First-principles data

1. Ba5Au4 in Cmce, gap: HSE06, wavelength: 248, period: 100, width: 30, height: 150: PBEsol, with independent particles n_film(248 nm) 1.74, film extinction coefficient at 248 nm 1.93